- monoclinic Cr4BaS7 [P21/c]: r²SCAN average Bader volume of Ba 26.7 Å3, average Bader volume of Cr 9.5 Å3, average Bader volume of S 23.7 Å3
- tetragonal Fe5NbTi4 [P4/mmm]: r²SCAN net magnetic moment μ 0.00 μB/atom
- cubic Au3La3Sb4 [I-43d], at a temperature of 300 K: r2SCAN+rVV10 median group speed of heat-conducting phonon modes 2.0 km/s
- tetragonal BiSn3Mg4Sr2 [P-4m2]: r²SCAN imaginary part of the interband dielectric function at 0.5 eV 10, imaginary part of the interband dielectric function at 0.75 eV 7.9, imaginary part of the interband dielectric function at 1 eV 4.4, imaginary part of the interband dielectric function at 1.25 eV 4.2, imaginary part of the interband dielectric function at 1.5 eV 7.2, imaginary part of the interband dielectric function at 2 eV 17
- rhombohedral magnesium zirconium trioxide [R-3], free carriers (electrons): HSE06 + SOC 600 K Seebeck coefficient when doped to 1e+18 carriers per cubic centimeter -828 μV/K, 600 K Seebeck coefficient when doped to 1e+19 carriers per cubic centimeter -630 μV/K, 600 K Seebeck coefficient when doped to 1e+20 carriers per cubic centimeter -431 μV/K, 600 K Seebeck coefficient when doped to 1e+21 carriers per cubic centimeter -230 μV/K
- trigonal Ti8Ge2C3N3 [P-3m1]: r²SCAN formation enthalpy -1.29 eV per atom
- Hf2Pd5Pt [Pbam]: r²SCAN average Bader charge of Hf 1.89 e, average Bader charge of Pd -0.56 e, average Bader charge of Pt -0.98 e
- hexagonal GaV4C2S [P-6m2]: r²SCAN electric field gradient (EFG) Vzz at gallium nuclei -13.1 ×10²¹ V/m², gallium electric field gradient (EFG) asymmetry parameter 0.00, magnitude of CQ(Ga) 54.2 MHz, highest Ga NQR frequency 27.1 MHz, electric field gradient (EFG) Vzz at carbon nuclei 0.35 ×10²¹ V/m², carbon electric field gradient (EFG) asymmetry parameter 0.00
- bilayer with In2Se3-tet on top of GaS: r2SCAN+rVV10 interlayer adhesion energy 11.93 meV/Å², interlayer spacing 3.544 Å, dipole-induced potential step at the interface 0.028 eV
- cubic WV4Zr [F-43m]: HSE06 formation enthalpy 0.00 eV per atom
- β-GaCo, +3.6% axial strain along [001] at fixed cross-section: r2SCAN-L (remark: doubtful: the average over energy may be far from the value at the Fermi level itself, and can even change the other way) electronic DOS in a window of about ±0.2 eV centered on the Fermi energy 0.619 states/eV per atom
- monoclinic NdGeBO5 [P21/c]: r²SCAN dimensionless Fröhlich coupling strength for electrons 2.07, polaron binding energy for electrons 146 meV, polaronic electron mass 0.78 m_0, hole Fröhlich parameter αh 8.42, average longitudinal optical (LO) phonon energy 69 meV